First-principles data

Within DFT-HSE06, Si substituting for Ga (next to 1 As and 3 P) in Ga3PAsSb [P3m1] (1 in 12) (remark: doubtful) is found to have a total spin moment m_s of the cell of 0.000 Bohr magnetons and a maximum local spin moment of 0.000 Bohr magnetons.
A neutral Zn vacancy (site 3 of 5) in Mg2Zn5O7 [R3m, No. 160] (simulation box of 42 atoms) was studied in r2SCAN+D4, where its total spin moment m_s of the cell equals 1.986 Bohr magnetons and its maximum local spin moment equals 0.356 Bohr magnetons.
A neutral N vacancy (site 4 of 8) in GeSi5N8 [Pm, No. 6] (simulation box of 28 atoms) was studied in DFT (LDA) (remark: doubtful), where its total spin moment m_s of the cell equals 0.458 Bohr magnetons and its maximum local spin moment equals 0.176 Bohr magnetons.
Within DFT-PBEsol, a neutral Cd vacancy in zinc-blende CdS [F-43m, No. 216] (simulation box of 32 atoms) (remark: doubtful: the moment doesn't fit the electron count, so bands are partly filled on this k-mesh) is found to have a total spin moment m_s of the cell of 0.642 Bohr magnetons and a maximum local spin moment of 0.061 Bohr magnetons.
Within DFT-PBEsol, a neutral Hf vacancy (6-fold site) in Ba2Hf7O16 [R-3, No. 148] (simulation box of 25 atoms) is found to have a total spin moment m_s of the cell of 4 Bohr magnetons and a maximum local spin moment of 0.441 Bohr magnetons.
Within DFT-PBEsol, Br substituting for S in Li2AgNbS4 [P-42m] (12.5% Br) is found to have a total spin moment m_s of the cell of 1 Bohr magnetons and a maximum local spin moment of 0.431 Bohr magnetons.
A N atom occupying a C lattice site (site 3 of 3) in 6H-SiC (4.17% N substitution) was studied in WC (remark: doubtful), where its total spin moment m_s of the cell equals 0.296 Bohr magnetons and its maximum local spin moment equals 0.032 Bohr magnetons.
Within DFT-PBE, Hf substituting for Sc in ScAlO3 perovskite [Pnma] (1 in 8) (remark: doubtful) is found to have a total spin moment m_s of the cell of 0.000 Bohr magnetons and a maximum local spin moment of 0.000 Bohr magnetons.
An As atom occupying a S lattice site in In3GaSe3S [P3m1, No. 156] (at a (0001) biaxial strain of -3% (ordered structure's axes), site fraction 1/4) was studied in r2SCAN+D3(BJ)-ATM (remark: doubtful: the moment doesn't fit the electron count, so bands are partly filled on this k-mesh), where its total spin moment m_s of the cell equals 0.545 Bohr magnetons and its maximum local spin moment equals 0.070 Bohr magnetons.
A neutral Be vacancy in Be4Se3S [P-43m, No. 215] (simulation box of 64 atoms) was studied in DFT-PBE (remark: doubtful: the moment doesn't fit the electron count, so bands are partly filled on this k-mesh), where its total spin moment m_s of the cell equals 1.494 Bohr magnetons and its maximum local spin moment equals 0.134 Bohr magnetons.
Within DFT-HSE06, a Pb atom occupying an In lattice site in InSb [P3m1, No. 156] (1-in-18 replacement) is found to have a total spin moment m_s of the cell of 1 Bohr magnetons and a maximum local spin moment of 0.034 Bohr magnetons.
Within LAK, a neutral Hf vacancy in HfZrO4 [P-4m2, No. 115] (48-atom simulation cell, +2.4% equibiaxial strain parallel to (001)) is found to have a total spin moment m_s of the cell of 4 Bohr magnetons and a maximum local spin moment of 0.619 Bohr magnetons.
A neutral Sb vacancy (next to 1 Al and 3 In) in InAlSb2 [R3m, No. 160] (simulation box of 28 atoms) was studied in HSEsol (remark: doubtful), where its total spin moment m_s of the cell equals 1 Bohr magnetons.
The neutral H interstitial in beta-Si3N4 (simulation box of 28 atoms) was studied in DFT-PBEsol (remark: doubtful: the run may have ended in a false, metastable or unconverged electronic or spin state), where its total spin moment m_s of the cell equals 0.000 Bohr magnetons and its maximum local spin moment equals 0.000 Bohr magnetons.
The neutral O interstitial in vacancy-ordered double perovskite Rb2PtI6 (simulation box of 36 atoms) was studied in DFT-r2SCAN (remark: doubtful: the moment doesn't fit the electron count, so bands are partly filled on this k-mesh), where its total spin moment m_s of the cell equals 1.83 Bohr magnetons and its maximum local spin moment equals 1.156 Bohr magnetons.
A neutral Mo vacancy (site 2 of 2) in WMo2S6 [Cm] (27-atom cell) was studied in DFT-PBE (remark: doubtful: the moment doesn't fit the electron count, so bands are partly filled on this k-mesh), where its total spin moment m_s of the cell equals 0.508 Bohr magnetons and its maximum local spin moment equals 0.062 Bohr magnetons.
Within DFT-PBE, a neutral Si vacancy in B20 CoSi [P213] (32-atom cell) (remark: doubtful: the moment doesn't fit the electron count, so bands are partly filled on this k-mesh) is found to have a total spin moment m_s of the cell of 3.818 Bohr magnetons and a maximum local spin moment of 0.340 Bohr magnetons.
N substituting for O (next to 1 Ta) in Ba2ScTaO6 [P4/mmm] (1 in 24) was studied in DFT-PBEsol (remark: doubtful: the moment doesn't fit the electron count, so bands are partly filled on this k-mesh), where its total spin moment m_s of the cell equals 0.786 Bohr magnetons and its maximum local spin moment equals 0.366 Bohr magnetons.
An In atom occupying a Sn lattice site in 4H-SnSe2 (doped at 1 in 8, biaxially strained by -3% in the (0001) plane) was studied in PBE+D3(BJ) (remark: doubtful), where its total spin moment m_s of the cell equals 0.195 Bohr magnetons and its maximum local spin moment equals 0.020 Bohr magnetons.
A neutral O vacancy (site 1 of 4) in BaSrTi2O6 [P4mm, No. 99] (simulation box of 30 atoms) was studied in DFT-PBE (remark: doubtful: the moment doesn't fit the electron count, so bands are partly filled on this k-mesh), where its total spin moment m_s of the cell equals 1.423 Bohr magnetons and its maximum local spin moment equals 0.155 Bohr magnetons.